Simulation summary

crystal & symmetry & functional & cell volume [Å³] & number of formula units Z & volume per atom [Å³] \\
\hline
CaPd2Ga3 & P6/mmm & LDA & 101.6 & 1 & 16.93 \\